Simulation summary

Zn(0001) bonded to Sn-terminated Ti2SnC(0001) | r2SCAN+rVV10 | work of separation 1.13 J/m² | work of adhesion (at most twice the metal's surface energy) 1.13 J/m² | contact angle 17 degrees | spacing 2.83 Å
Ba3In4O9 (R32), holes | r2SCAN + spin-orbit coupling | highest power factor over relaxation time (300 K) 30 ×10¹⁰ W/(m K² s) | highest power factor over relaxation time (600 K) 34 ×10¹⁰ W/(m K² s) | highest power factor over relaxation time (900 K) 37 ×10¹⁰ W/(m K² s)
1L-MoSTe/1L-W0.75Mo0.25Se2 | r2SCAN+rVV10 | binding energy 18.00 meV/Å² | spacing 3.769 Å | interface dipole -0.102 eV
Pd8Sn2Bi (Immm) | DFT (r2SCAN) | mean Bader charge (Pd) -0.28 e | mean Bader charge (Sn) 0.81 e | mean Bader charge (Bi) 0.61 e
Cu2SnS2Te (Imm2) | DFT (r2SCAN) | volume 22.6 Å³/atom
SiS (silicon monosulfide) (Pnma) | hybrid DFT (HSE06) | computed band gap 0.35 eV
RhCu5Al6 (Cmmm) | DFT (r2SCAN) | elastic constant (C11) 255 GPa | elastic constant (C12) 49.5 GPa | elastic constant (C13) 140 GPa | elastic constant (C22) 274 GPa | elastic constant (C23) 126 GPa | elastic constant (C33) 184 GPa
ScCrRu4Ga2 (P4/mmm) | DFT (r2SCAN) | nearest neighbours (Cr–Ru) 2.57 Å | nearest neighbours (Ru–Ga) 2.57 Å | nearest neighbours (Sc–Ru) 2.69 Å